Calculated properties

Q: What does r2SCAN give for cubic Bi₇Sc₈Se [Fm3̄m]?
A: The unit-cell volume is 1684 Å³ and the number of atoms in the cell is 64.

Q: What does r2SCAN+rVV10 give for X1-Lu₂SiO₅?
A: The unit-cell volume is 382.7 Å³ and the number of atoms in the cell is 32.

Task: estimate the LDA result for orthorhombic ZnCdO₂ [Cmmm].
Answer: unit-cell volume 224.4 Å³ and number of formula units Z 4

Q: What does PET-OMAD-S (machine-learned potential) give for monoclinic AlGaAsSb [C2/m]?
A: The unit-cell volume is 161.9 Å³ and the number of formula units Z is 2.